Calculated properties

* In₄Sb₃As [P4̄3m]: PBE+D3(BJ) energy of mixing from InAs and InSb in the F-43m structure 14.88 meV/atom